DFT results

Kurrol's salt (NaPO3) (P2_1/c) by r2SCAN with the gap of HSE06, with independent particles -> k (film, λ = 193 nm) 0.00, refractive index n of the film at 193 nm 1.64